Simulation summary

| Compound | Symmetry | Method | Result |
|---|---|---|---|
| ReNiSn | #215 | GGA-PBEsol | volume of the unit cell 197.1 Å³; number of atoms in the cell 12; volume per atom 16.43 Å³ |
| rock-salt zirconium mononitride | #225 | GGA-PBE | unit-cell volume 96.98 Å³; number of atoms in the cell 8 |
| CaZnHf<sub>2</sub>N<sub>4</sub> | #166 | r²SCAN | cell volume V (hexagonal axes, Z = 3) 293.3 Å³ |
| TaNb<sub>3</sub>P<sub>4</sub> | #6 | PET-OMAD-S (machine-learned potential) | volume of the conventional unit cell (8 atoms) 132.0 Å³ |